Simulation summary

- Lu2MgS4 in Fd-3m: r2SCAN meta-GGA S-site field-gradient asymmetry parameter 0.00, magnitude of the S quadrupole coupling constant 4.48 MHz, highest nuclear quadrupole resonance frequency of sulfur 2.24 MHz
- YPdGa6 in P4/mmm: r2SCAN meta-GGA reflectance (λ = 450 nm) 62 %, reflectance (λ = 550 nm) 61 %, reflectance (λ = 633 nm) 60 %, reflectance (λ = 650 nm) 60 %
- Sr2ScPt4Sn3 in P-4m2: r2SCAN meta-GGA scandium 3d occupation number per atom 1.7, EF-referenced center of mass of the occupied Sc 3d partial DOS -2.43 eV, platinum 5d occupation number per atom 9.2, EF-referenced center of mass of the occupied Pt 5d partial DOS -3.41 eV, tin 5s occupation number per atom 1.5, EF-referenced center of mass of the occupied Sn 5s partial DOS -7.87 eV
- Pd6PtGa in P4/mmm: r2SCAN meta-GGA EFG tensor eigenvalue Vzz for Ga -1.21 ×10²¹ V/m², Ga-site field-gradient asymmetry parameter 0.00, magnitude of the Ga quadrupole coupling constant 5.02 MHz, highest nuclear quadrupole resonance frequency of gallium 2.51 MHz
- Si4GeSn3 in P2, -1.2% uniaxial strain along [001]: GFN1-xTB (tight binding) volume per atom 24.7 Å³/atom
- BaAl2Te4 in P4/nbm, Al self-interstitial, at the defect's most favorable μ limit: r²SCAN+rVV10 with HSE06 band edges (remark: further charges may be stable) formation energy at the VBM for charge state +3 0.17 eV, formation energy at the VBM for charge state +2 -0.16 eV, formation energy at the VBM for charge state +1 0.06 eV
- YIr2Al3 in P6/mmm, 193Ir Mössbauer spectrum: r2SCAN meta-GGA isomer shift at Ir nuclei with respect to a metallic Ir absorber 0.05 mm/s
- 10H-SiC in P3m1, B-on-C substitution, under growth conditions most conducive to the defect, on the 1a site at (0, 0, 0.48): r²SCAN with HSE06 band edges formation energy at the VBM for charge state +1 1.50 eV, formation energy at the VBM for charge state 0 1.93 eV, formation energy at the VBM for charge state -1 3.02 eV
- beta-Si3N4 in P63/m, Mg–B defect pair (Mg_Si–B_Si): HSE06 hybrid DFT pair binding energy (energy released on pairing) for B_Si^0 + Mg_Si^0 → (B_Si–Mg_Si)^0 0.95 eV, pair binding energy (energy released on pairing) for B_Si^-1 + Mg_Si^-1 → (B_Si–Mg_Si)^-2 0.15 eV, pair binding energy (energy released on pairing) for B_Si^-1 + Mg_Si^-2 → (B_Si–Mg_Si)^-3 -1.09 eV
- ZrBr2Cl6 in C2/c: HSE06 hybrid DFT computed band gap 3.42 eV
- YZrF6 in Fm-3m, +1.5% uniaxial strain along [110], other dimensions held: HSE06 hybrid DFT (remark: without LO-TO splitting) highest Γ-point phonon frequency 544 1/cm
- AgInTe2 in Pna21, interstitial H: r²SCAN+rVV10 net spin moment change of the simulation cell after inserting one hydrogen atom 0.48 μ_B
- hollandite-type KIr4O8 in I4/m: r2SCAN meta-GGA computed Eg (insulating spin channel) 1.67 eV
- Ba2PtAuZn6 in Fm-3m: r2SCAN meta-GGA EFG tensor eigenvalue Vzz for Ba 0.00 ×10²¹ V/m², EFG tensor eigenvalue Vzz for Pt 0.00 ×10²¹ V/m², EFG tensor eigenvalue Vzz for Au 0.00 ×10²¹ V/m², EFG tensor eigenvalue Vzz for Zn -13.9 ×10²¹ V/m², Zn-site field-gradient asymmetry parameter 0.00, magnitude of the Zn quadrupole coupling constant 41.0 MHz
- Sr3PtGa10O20 in C2/m: r2SCAN meta-GGA Ga–O nearest-neighbor distance 1.81 Å, Pt–O nearest-neighbor distance 2.00 Å, Sr–O nearest-neighbor distance 2.45 Å
- Cu2As2O7 in C2/m: r2SCAN meta-GGA elastic modulus c46 20.1 GPa
- 3R β-CuSCN in R3m, interstitial N: r²SCAN with HSE06 band edges (+1/0) level relative to the valence band maximum 0.22 eV, (+1/0) level's depth below the conduction band minimum 3.20 eV, (-1/-2) level relative to the valence band maximum 1.80 eV, (-1/-2) level's depth below the conduction band minimum 1.62 eV
- monoclinic Li2TiO3, holes: HSE06 + spin-orbit coupling (S²σ/τ)_max at T = 300 K 22 ×10¹⁰ W/(m K² s), (S²σ/τ)_max at T = 600 K 47 ×10¹⁰ W/(m K² s), (S²σ/τ)_max at T = 900 K 59 ×10¹⁰ W/(m K² s)
- ScIrIn5 in P4/mmm, 193Ir Mössbauer spectrum: r2SCAN meta-GGA isomer shift at Ir nuclei with respect to a metallic Ir absorber -0.83 mm/s
- CuAlTe2 in Pm: r²SCAN+D3(BJ) (remark: without LO-TO splitting) highest Γ-point phonon frequency 354 1/cm
- LaHfZn2 in P4/mmm: r2SCAN meta-GGA Bader volume averaged over La sites 24.6 Å³, Bader volume averaged over Hf sites 17.4 Å³, Bader volume averaged over Zn sites 21.9 Å³
- CuInS2 in Pnma: r2SCAN meta-GGA pressure coefficient of the band gap dE_g/dP 65.5 meV/GPa, computed derivative of the band gap with respect to ln V -5.04 eV, computed derivative of the smallest direct gap with respect to ln V -5.04 eV, bulk modulus −V(∂P/∂V) 76.9 GPa [measured: CuInS2 (chalcopyrite, I-42d): bulk modulus = 71.1 GPa]
- ScAlN2 in R3m: BEEF-vdW lowest ω_opt(Γ) (< 0 if imaginary) 167.2 1/cm
- HfTi2Ni2 in P4/mbm: r2SCAN meta-GGA Fermi-level density of states 0.94 per eV per atom
- BaAu2Ge2 in P4/nmm: r2SCAN meta-GGA DOS(EF) (with SOC) 0.41 per eV per atom
- tetragonal Ta2B(001) contact to B3 BeTe(100): r²SCAN+rVV10 with HSE06 band edges (remark: this method failed a lab check: a barrier's change between two metals on one substrate) Schottky barrier to the conduction band 1.79 eV, Schottky barrier to the valence band 0.598 eV
- Ti4WIr3 in I4/mmm: r2SCAN meta-GGA optical absorption per unit volume of a small spherical particle in water between 400 and 700 nm 8.8 μm²/μm³, optical absorption per unit volume of a small spherical particle in water between 700 and 1350 nm 2.9 μm²/μm³
- Pb3SnSe2S2 in C2/m: DFT (PBEsol) VRH shear modulus G 30.55 GPa, Hill-averaged Young's modulus 77.58 GPa, maximum zone-centre phonon frequency ω_max of the modelled cell 197.4 1/cm, excess enthalpy over a mechanical mixture of C2/m Pb3SnS4 and C2/m Pb3SnSe4 6.599 meV per atom, Voigt-Reuss-Hill Poisson ratio ν_VRH 0.270, longitudinal wave velocity of the polycrystalline aggregate 3.583 km s⁻¹
- Rb2Sr2TeO6 in C2/m: r2SCAN meta-GGA Te–O nearest-neighbor distance 1.96 Å, Sr–O nearest-neighbor distance 2.49 Å, Rb–O nearest-neighbor distance 2.84 Å
- ZnMnO3 in C2/m: r²SCAN+U Neel temperature 30 K, TMF 64 K, TCW 16 K [measured: ZnMnO3 (high-pressure phase): Néel temperature = 18 K, Curie-Weiss temperature = 6 K]
- SrIrAlO6 in P-31c: GAM lowest ω_opt(Γ) (< 0 if imaginary) 61.05 1/cm
- Nb15Rh in Pm-3m: r2SCAN meta-GGA Bader volume averaged over Nb sites 17.5 Å³, Bader volume averaged over Rh sites 20.9 Å³